DFT results

1. monoclinic K3HS2O8 [C2/c]: DFT-r2SCAN O 2p electron count per atom (filled states) 4.9, normalized first moment of the occupied O 2p projected density of states about the VBM -2.57 eV
2. triclinic C25H24AgN8O3P [P1]: r2SCAN+rVV10 O 2p electron count per atom (filled states) 4.5, normalized first moment of the occupied O 2p projected density of states about the VBM -3.05 eV, N 2p electron count per atom (filled states) 3.2, normalized first moment of the occupied N 2p projected density of states about the VBM -4.97 eV, H 1s electron count per atom (filled states) 0.7, normalized first moment of the occupied H 1s projected density of states about the VBM -6.04 eV
3. tetragonal ThZn3Ga [I4mm]: DFT-r2SCAN Ga 4s electron count per atom (filled states) 1.3, barycentre of the filled part of the Ga 4s band referenced to the Fermi energy -6.80 eV, Ga 4p electron count per atom (filled states) 3.0, barycentre of the filled part of the Ga 4p band referenced to the Fermi energy -2.72 eV
4. monoclinic calcium tetrafluoroborate [C2/c]: DFT-r2SCAN B 2p electron count per atom (filled states) 0.8, normalized first moment of the occupied B 2p projected density of states about the VBM -4.05 eV, F 2p electron count per atom (filled states) 5.6, normalized first moment of the occupied F 2p projected density of states about the VBM -1.79 eV
5. CaRh2In [Fm-3m]: DFT-r2SCAN Rh 4d electron count per atom (filled states) 8.7, barycentre of the filled part of the Rh 4d band referenced to the Fermi energy -1.71 eV, In 5s electron count per atom (filled states) 1.2, barycentre of the filled part of the In 5s band referenced to the Fermi energy -5.92 eV, In 5p electron count per atom (filled states) 2.1, barycentre of the filled part of the In 5p band referenced to the Fermi energy -2.74 eV
6. monoclinic Gd3Si2S8At [C2/c]: DFT-r2SCAN Gd 5d electron count per atom (filled states) 1.7, Gd 4f electron count per atom (filled states) 7.1, normalized first moment of the occupied Gd 4f projected density of states about the VBM -4.93 eV, Si 3p electron count per atom (filled states) 2.2, S 3p electron count per atom (filled states) 4.7, normalized first moment of the occupied S 3p projected density of states about the VBM -2.53 eV
7. monoclinic Rh4Si3As [Pm]: DFT-r2SCAN As 4p electron count per atom (filled states) 3.3, barycentre of the filled part of the As 4p band referenced to the Fermi energy -4.75 eV
8. monoclinic Ti4AsSe5 [C2/m]: DFT-r2SCAN Se 4p electron count per atom (filled states) 4.5, barycentre of the filled part of the Se 4p band referenced to the Fermi energy -3.59 eV
9. monoclinic AgAu5Sn [C2/c]: DFT-r2SCAN Sn 5p electron count per atom (filled states) 2.9, barycentre of the filled part of the Sn 5p band referenced to the Fermi energy -4.24 eV
10. monoclinic C10H8Br2CdCl2N2 [P21/c]: r2SCAN+rVV10 N 2p electron count per atom (filled states) 3.6, normalized first moment of the occupied N 2p projected density of states about the VBM -3.89 eV, H 1s electron count per atom (filled states) 0.7, normalized first moment of the occupied H 1s projected density of states about the VBM -5.61 eV, Cd 4d electron count per atom (filled states) 10, normalized first moment of the occupied Cd 4d projected density of states about the VBM -6.21 eV
11. triclinic Bi2S6O21 [P-1]: DFT-r2SCAN O 2p electron count per atom (filled states) 4.8, normalized first moment of the occupied O 2p projected density of states about the VBM -2.97 eV
12. triclinic Na2Cu(C5O5)2·6H2O [P-1]: r2SCAN+rVV10 Cu 3d electron count per atom (filled states) 9.2, normalized first moment of the occupied Cu 3d projected density of states about the VBM -2.20 eV, H 1s electron count per atom (filled states) 0.4, normalized first moment of the occupied H 1s projected density of states about the VBM -7.82 eV, C 2p electron count per atom (filled states) 2.2, normalized first moment of the occupied C 2p projected density of states about the VBM -6.57 eV
13. Zr4Nb2Ga3C3 [C2/c]: DFT-r2SCAN Ga 4p electron count per atom (filled states) 2.2, barycentre of the filled part of the Ga 4p band referenced to the Fermi energy -2.35 eV, C 2p electron count per atom (filled states) 3.2, barycentre of the filled part of the C 2p band referenced to the Fermi energy -3.68 eV
14. KPbGaTe3 [Cmcm]: r2SCAN+rVV10 K 3p electron count per atom (filled states) 6.0, normalized first moment of the occupied K 3p projected density of states about the VBM -14.38 eV, Pb 6s electron count per atom (filled states) 1.9, normalized first moment of the occupied Pb 6s projected density of states about the VBM -7.41 eV, Pb 6p electron count per atom (filled states) 1.7, Ga 4s electron count per atom (filled states) 1.2
15. tetragonal Ca2TaPt4Ge3 [P-4m2]: DFT-r2SCAN Ta 5d electron count per atom (filled states) 4.0, barycentre of the filled part of the Ta 5d band referenced to the Fermi energy -3.05 eV, Pt 5d electron count per atom (filled states) 9.0, barycentre of the filled part of the Pt 5d band referenced to the Fermi energy -4.20 eV, Ge 4s electron count per atom (filled states) 1.5, barycentre of the filled part of the Ge 4s band referenced to the Fermi energy -9.43 eV
16. Hf4Ni2Al5 [P2/m]: DFT-r2SCAN Hf 5d electron count per atom (filled states) 3.2, barycentre of the filled part of the Hf 5d band referenced to the Fermi energy -2.47 eV, Ni 3d electron count per atom (filled states) 8.8, barycentre of the filled part of the Ni 3d band referenced to the Fermi energy -2.69 eV, Al 3p electron count per atom (filled states) 2.3, barycentre of the filled part of the Al 3p band referenced to the Fermi energy -3.03 eV
17. rhombohedral Mg3Hf2 [R-3m]: DFT-r2SCAN Hf 5d electron count per atom (filled states) 3.2, barycentre of the filled part of the Hf 5d band referenced to the Fermi energy -1.71 eV
18. monoclinic La4IrIn [C2/c]: DFT-r2SCAN La 5d electron count per atom (filled states) 2.2, barycentre of the filled part of the La 5d band referenced to the Fermi energy -1.60 eV, La 4f electron count per atom (filled states) 0.2, barycentre of the filled part of the La 4f band referenced to the Fermi energy -1.52 eV, Ir 5d electron count per atom (filled states) 7.9, barycentre of the filled part of the Ir 5d band referenced to the Fermi energy -2.89 eV
19. CaBiInBr6 [P-31c]: r2SCAN+rVV10 Bi 6s electron count per atom (filled states) 2.0, normalized first moment of the occupied Bi 6s projected density of states about the VBM -10.27 eV, Bi 6p electron count per atom (filled states) 2.0, In 5s electron count per atom (filled states) 1.9, normalized first moment of the occupied In 5s projected density of states about the VBM -2.23 eV, In 5p electron count per atom (filled states) 0.8
20. monoclinic CuAuTeSe3 [P21/m]: DFT-r2SCAN Te 5p electron count per atom (filled states) 4.4, barycentre of the filled part of the Te 5p band referenced to the Fermi energy -2.85 eV, Se 4p electron count per atom (filled states) 4.3, barycentre of the filled part of the Se 4p band referenced to the Fermi energy -3.81 eV
21. trigonal Ti3VC2Sb2 [P3m1]: DFT-r2SCAN Sb 5s electron count per atom (filled states) 1.6, barycentre of the filled part of the Sb 5s band referenced to the Fermi energy -10.11 eV, Sb 5p electron count per atom (filled states) 3.5, barycentre of the filled part of the Sb 5p band referenced to the Fermi energy -3.92 eV
22. monoclinic La2AlGe2 [C2/c]: DFT-r2SCAN Ge 4s electron count per atom (filled states) 1.3, barycentre of the filled part of the Ge 4s band referenced to the Fermi energy -8.29 eV, Ge 4p electron count per atom (filled states) 2.8, barycentre of the filled part of the Ge 4p band referenced to the Fermi energy -2.39 eV
23. orthorhombic Ti2Rh5Ga [Pbam]: DFT-r2SCAN Ti 3d electron count per atom (filled states) 2.7, barycentre of the filled part of the Ti 3d band referenced to the Fermi energy -2.63 eV, Rh 4d electron count per atom (filled states) 8.3, barycentre of the filled part of the Rh 4d band referenced to the Fermi energy -2.83 eV, Ga 4s electron count per atom (filled states) 1.1, barycentre of the filled part of the Ga 4s band referenced to the Fermi energy -7.48 eV
24. Pb7Fe7F34 [P-1]: r2SCAN+U Pb 6s electron count per atom (filled states) 1.9, normalized first moment of the occupied Pb 6s projected density of states about the VBM -6.57 eV, Pb 6p electron count per atom (filled states) 0.6, normalized first moment of the occupied Pb 6p projected density of states about the VBM -5.62 eV, Fe 3d electron count per atom (filled states) 5.6, normalized first moment of the occupied Fe 3d projected density of states about the VBM -7.19 eV